First-principles data

* Rb2NbPdS4 (Fddd): r2SCAN+rVV10 electron DOS mass mde 1.9 m_e, effective conduction band density of states (300 K) 6.8e+19 cm^-3, energy separation to the next conduction band of the same spin 1.55 eV, effective mass (holes) 3.3 m_e, mdh* 3.8 m_e, valence-band effective DOS at room temperature 1.9e+20 cm^-3
* LAO (Imma): r²SCAN electron DOS mass mde 0.65 m_e, effective conduction band density of states (300 K) 1.3e+19 cm^-3, energy offset of the second conduction band from the first 0.23 eV, effective mass (holes) 1.7 m_e, mdh* 4.5 m_e, valence-band effective DOS at room temperature 2.4e+20 cm^-3
* Cu6ZnFe2Sn3S12 (I-4): r²SCAN electron DOS mass mde 0.32 m_e, effective conduction band density of states (300 K) 4.5e+18 cm^-3, energy separation to the next conduction band of the same spin 0.24 eV, effective mass (holes) 5.2 m_e, mdh* 3.9 m_e, valence-band effective DOS at room temperature 1.9e+20 cm^-3
* NiCl2·2H2O (C2/m): r2SCAN+U+rVV10 electron DOS mass mde 6.7 m_e, effective conduction band density of states (300 K) 4.3e+20 cm^-3, energy separation to the next conduction band of the same spin 0.55 eV, effective mass (holes) 1.5 m_e, mdh* 6.5 m_e, valence-band effective DOS at room temperature 4.2e+20 cm^-3
* Tl3UGe2Se6 (C2/m): r2SCAN+rVV10 electron DOS mass mde 3.9 m_e, effective conduction band density of states (300 K) 1.9e+20 cm^-3, energy separation to the next conduction band of the same spin 0.01 eV, effective mass (holes) 0.80 m_e, mdh* 2.3 m_e, valence-band effective DOS at room temperature 8.7e+19 cm^-3
* FrMnAlF6 (Imma): r2SCAN+U electron DOS mass mde 0.45 m_e, effective conduction band density of states (300 K) 7.6e+18 cm^-3, energy separation to the next conduction band of the same spin 1.23 eV, effective mass (holes) 47 m_e, mdh* 23 m_e, valence-band effective DOS at room temperature 2.8e+21 cm^-3
* LaWB4 (Pbam): r²SCAN electron DOS mass mde 1.6 m_e, effective conduction band density of states (300 K) 5.3e+19 cm^-3, energy offset of the second conduction band from the first 0.00 eV, effective mass (holes) 0.50 m_e, mdh* 1.6 m_e, valence-band effective DOS at room temperature 5.1e+19 cm^-3
* LiSr2CuN2 (P42/mnm): r²SCAN electron DOS mass mde 0.68 m_e, effective conduction band density of states (300 K) 1.4e+19 cm^-3, energy offset of the second conduction band from the first 0.38 eV, effective mass (holes) 1.8 m_e, mdh* 1.8 m_e, valence-band effective DOS at room temperature 6e+19 cm^-3
* CrCoRuAl (F-43m): r²SCAN electron DOS mass mde 5.6 m_e, effective conduction band density of states (300 K) 3.4e+20 cm^-3, energy separation to the next conduction band of the same spin 0.16 eV, effective mass (holes) 1.2 m_e, mdh* 2.5 m_e, valence-band effective DOS at room temperature 9.9e+19 cm^-3
* LiGdNiSn (F-43m): r²SCAN electron DOS mass mde 4.2 m_e, effective conduction band density of states (300 K) 2.2e+20 cm^-3, energy separation to the next conduction band of the same spin 0.80 eV, effective mass (holes) 0.38 m_e, mdh* 1.6 m_e, valence-band effective DOS at room temperature 5.3e+19 cm^-3
* AuO (P21/c): r²SCAN electron DOS mass mde 3.0 m_e, effective conduction band density of states (300 K) 1.3e+20 cm^-3, energy offset of the second conduction band from the first 1.14 eV, effective mass (holes) 0.86 m_e, mdh* 0.98 m_e, valence-band effective DOS at room temperature 2.4e+19 cm^-3
* C9H12N2O3S (P-1): r2SCAN+rVV10 electron DOS mass mde 5.8 m_e, effective conduction band density of states (300 K) 3.5e+20 cm^-3, energy offset of the second conduction band from the first 0.15 eV, effective mass (holes) 12 m_e, mdh* 12 m_e, valence-band effective DOS at room temperature 1e+21 cm^-3
* TiNbO4 (C2/m): r2SCAN+U electron DOS mass mde 2.5 m_e, effective conduction band density of states (300 K) 9.9e+19 cm^-3, energy separation to the next conduction band of the same spin 0.14 eV, effective mass (holes) 5.9 m_e, mdh* 7.5 m_e, valence-band effective DOS at room temperature 5.1e+20 cm^-3
* Ca2La4Ti5O18 (R-3m): r²SCAN electron DOS mass mde 3.6 m_e, effective conduction band density of states (300 K) 1.7e+20 cm^-3, energy offset of the second conduction band from the first 0.00 eV, effective mass (holes) 2.8 m_e, mdh* 3.8 m_e, valence-band effective DOS at room temperature 1.9e+20 cm^-3
* RbK2IrH6 (Fm-3m): r²SCAN electron DOS mass mde 1.1 m_e, effective conduction band density of states (300 K) 2.8e+19 cm^-3, energy offset of the second conduction band from the first 0.73 eV, effective mass (holes) 31 m_e, mdh* 49 m_e, valence-band effective DOS at room temperature 8.7e+21 cm^-3
* IrNb3(PO4)6 (R3): r²SCAN electron DOS mass mde 8.4 m_e, effective conduction band density of states (300 K) 6.1e+20 cm^-3, energy offset of the second conduction band from the first 0.00 eV, mdh* 37 m_e, valence-band effective DOS at room temperature 5.7e+21 cm^-3, energy separation between the two highest valence bands 0.00 eV
* Ca4CdO5 (I4/m): r²SCAN electron DOS mass mde 0.42 m_e, effective conduction band density of states (300 K) 6.9e+18 cm^-3, energy offset of the second conduction band from the first 2.38 eV, effective mass (holes) 2.0 m_e, mdh* 8.8 m_e, valence-band effective DOS at room temperature 6.6e+20 cm^-3
* Dy3BiO7 (Cmcm): r²SCAN electron DOS mass mde 0.63 m_e, effective conduction band density of states (300 K) 1.3e+19 cm^-3, energy offset of the second conduction band from the first 0.94 eV, effective mass (holes) 1.8 m_e, mdh* 2.2 m_e, valence-band effective DOS at room temperature 8.1e+19 cm^-3
* CuMo2SbO8 (C2/c): r²SCAN electron DOS mass mde 4.6 m_e, effective conduction band density of states (300 K) 2.5e+20 cm^-3, energy offset of the second conduction band from the first 0.00 eV, effective mass (holes) 7.4 m_e, mdh* 9.6 m_e, valence-band effective DOS at room temperature 7.5e+20 cm^-3
* Bi(TeO3)F (Pca21): r²SCAN electron DOS mass mde 3.3 m_e, effective conduction band density of states (300 K) 1.5e+20 cm^-3, energy offset of the second conduction band from the first 0.00 eV, effective mass (holes) 3.6 m_e, mdh* 5.3 m_e, valence-band effective DOS at room temperature 3e+20 cm^-3
* PbCu4(SeO3)4Br2 (C2/c): r²SCAN electron DOS mass mde 5.9 m_e, effective conduction band density of states (300 K) 3.6e+20 cm^-3, energy separation to the next conduction band of the same spin 0.00 eV, effective mass (holes) 25 m_e, mdh* 11 m_e, valence-band effective DOS at room temperature 8.8e+20 cm^-3
* KNa3TcO5 (C2/m): r²SCAN electron DOS mass mde 7.4 m_e, effective conduction band density of states (300 K) 5e+20 cm^-3, energy separation to the next conduction band of the same spin 0.00 eV, effective mass (holes) 30 m_e, mdh* 12 m_e, valence-band effective DOS at room temperature 1.1e+21 cm^-3
* RbLiCdTe2 (I-4m2): r2SCAN+rVV10 electron DOS mass mde 0.19 m_e, effective conduction band density of states (300 K) 2.1e+18 cm^-3, energy offset of the second conduction band from the first 1.17 eV, effective mass (holes) 0.75 m_e, mdh* 2.0 m_e, valence-band effective DOS at room temperature 7.3e+19 cm^-3
* scheelite yttrium lithium fluoride: r²SCAN electron DOS mass mde 16 m_e, effective conduction band density of states (300 K) 1.6e+21 cm^-3, energy offset of the second conduction band from the first 0.00 eV, effective mass (holes) 11 m_e, mdh* 21 m_e, valence-band effective DOS at room temperature 2.4e+21 cm^-3
* Zr3Ni4Bi2Sb2 (I-42m): r²SCAN electron DOS mass mde 2.1 m_e, effective conduction band density of states (300 K) 7.5e+19 cm^-3, energy offset of the second conduction band from the first 0.00 eV, effective mass (holes) 1.1 m_e, mdh* 1.9 m_e, valence-band effective DOS at room temperature 6.8e+19 cm^-3
* RbBaCoH6 (F-43m): r²SCAN electron DOS mass mde 3.0 m_e, effective conduction band density of states (300 K) 1.3e+20 cm^-3, energy offset of the second conduction band from the first 1.72 eV, effective mass (holes) 39 m_e, mdh* 42 m_e, valence-band effective DOS at room temperature 6.9e+21 cm^-3
* CdZnCo2F8 (Cmmm): r2SCAN+U electron DOS mass mde 0.49 m_e, effective conduction band density of states (300 K) 8.6e+18 cm^-3, energy separation to the next conduction band of the same spin 0.69 eV, mdh* 25 m_e, valence-band effective DOS at room temperature 3.2e+21 cm^-3, separation of the two highest valence bands in the VBM spin channel 0.00 eV
* AcPdBr (P-3m1): r2SCAN+rVV10 electron DOS mass mde 7.9 m_e, effective conduction band density of states (300 K) 5.5e+20 cm^-3, energy offset of the second conduction band from the first 0.22 eV, effective mass (holes) 0.85 m_e, mdh* 6.8 m_e, valence-band effective DOS at room temperature 4.5e+20 cm^-3
* TlVCl4 (I41/amd): r2SCAN+U+rVV10 electron DOS mass mde 11 m_e, effective conduction band density of states (300 K) 9.5e+20 cm^-3, energy separation to the next conduction band of the same spin 0.00 eV, effective mass (holes) 2.2 m_e, mdh* 2.5 m_e, valence-band effective DOS at room temperature 1e+20 cm^-3
* HoScO2Se (P21/m): r²SCAN electron DOS mass mde 1.3 m_e, effective conduction band density of states (300 K) 3.8e+19 cm^-3, energy offset of the second conduction band from the first 0.00 eV, effective mass (holes) 0.76 m_e, mdh* 2.0 m_e, valence-band effective DOS at room temperature 7e+19 cm^-3
* C16H24Cl2N2O4 (P-1): r2SCAN+rVV10 electron DOS mass mde 14 m_e, effective conduction band density of states (300 K) 1.3e+21 cm^-3, energy offset of the second conduction band from the first 2.47 eV, mdh* 19 m_e, valence-band effective DOS at room temperature 2.1e+21 cm^-3, energy separation between the two highest valence bands 0.68 eV
* Rb3Nd2AcSe6 (C2/m): r2SCAN+rVV10 electron DOS mass mde 1.2 m_e, effective conduction band density of states (300 K) 3.3e+19 cm^-3, energy offset of the second conduction band from the first 0.40 eV, effective mass (holes) 0.96 m_e, mdh* 1.7 m_e, valence-band effective DOS at room temperature 5.5e+19 cm^-3